Computed values

We ran r²SCAN on ZnGe12Si16P3 [P1, no. 1] and found that its density of states at the Fermi energy is 0.15 per eV per atom.
We ran r²SCAN on Sr2Pd3PtZn4 [P-4m2, no. 115] and found that its density of states at the Fermi energy is 0.25 per eV per atom.